DFT results

1. Al2O6W (#136): r2SCAN meta-GGA unit-cell volume 173.2 Å³, number of formula units Z 2
2. Ru (#194): vdW-DF-cx unit-cell volume 54.03 Å³, number of atoms in the cell 4
3. Ti3NbAs5 (C2/m): r2SCAN+rVV10 unit-cell volume (Z = 4) 679.0 Å³
4. PdSiSr (#198): r2SCAN meta-GGA unit-cell volume 278.1 Å³, number of formula units Z 4
5. RbBaBi (Pnma): r2SCAN+rVV10 unit-cell volume 534.1 Å³, number of formula units Z 4
6. Cu2S (#224): PBEsol+D3(BJ) unit-cell volume (Z = 2) 112.1 Å³
7. Mo2NiRu (#139): GGA-PBEsol unit-cell volume 108.2 Å³, number of formula units Z 2
8. BaO2Pd (#123): MACE-MPA-0 (machine-learned potential) unit-cell volume (4 atoms) 66.95 Å³
9. Li3O4Sb (#139): mBEEF unit-cell volume (Z = 2) 144.9 Å³, volume per atom 9.056 Å³
10. O5SnTe (#62): r2SCAN meta-GGA unit-cell volume (Z = 4) 503.8 Å³
11. F2O2RbV (#62): PBE+U unit-cell volume 476.9 Å³, number of atoms in the cell 24, volume per atom 19.87 Å³
12. MoSe4Sn (#156): r2SCAN+rVV10 unit-cell volume (Z = 1) 141.8 Å³
13. HfZrTiTe5S (P1): r2SCAN+D3(BJ) unit-cell volume 257.5 Å³, number of formula units Z 1
14. AgPt5 (#12): HSE03 unit-cell volume (Z = 2) 185.4 Å³, volume per atom 15.45 Å³
15. SeZn (#136): Stillinger-Weber (force field) unit-cell volume 201.5 Å³, number of formula units Z 4
16. BFO (#156): r2SCAN+rVV10 unit-cell volume (Z = 1) 23.79 Å³
17. Cu2La2O5 (#15): r2SCAN meta-GGA unit-cell volume (108 atoms) 1395 Å³
18. Co6La12Te (#204): r2SCAN meta-GGA unit-cell volume 1080 Å³, number of atoms in the cell 38
19. Nd2CuO4-type La2O4Pd: r2SCAN meta-GGA unit-cell volume 207.8 Å³, number of atoms in the cell 14
20. Ge3Pd8Si (#187): MACE-MPA-0 (machine-learned potential) unit-cell volume 182.1 Å³, number of atoms in the cell 12
21. Cu3Cl2Br (Immm): GFN1-xTB (tight binding) unit-cell volume 213.0 Å³, number of atoms in the cell 12
22. ilmenite-type LiO3Ta: HSE06 hybrid DFT unit-cell volume (hexagonal axes, 30 atoms) 337.8 Å³
23. As2CaRu2 (#139): r2SCAN+rVV10 unit-cell volume 178.6 Å³, number of atoms in the cell 10
24. C2VW (#25): revPBE unit-cell volume (4 atoms) 40.35 Å³